Simulation summary

rhombohedral Cr3 Mg2 Mn1 S8 (#166) by DFT-r2SCAN -> electrons per atom (filled shells, Mn 3d) 5.2, band centre from the Fermi level (filled shells, Mn 3d) -3.71 eV, electrons per atom (filled shells, Cr 3d) 4.6, band centre from the Fermi level (filled shells, Cr 3d) -2.85 eV, electrons per atom (filled shells, S 3p) 4.9, band centre from the Fermi level (filled shells, S 3p) -3.57 eV
orthorhombic P1 Pd8 Ti2 (#71) by DFT-r2SCAN -> electrons per atom (filled shells, Ti 3d) 2.6, band centre from the Fermi level (filled shells, Ti 3d) -2.60 eV, electrons per atom (filled shells, Pd 4d) 9.2, band centre from the Fermi level (filled shells, Pd 4d) -3.52 eV, electrons per atom (filled shells, P 3p) 3.5, band centre from the Fermi level (filled shells, P 3p) -5.43 eV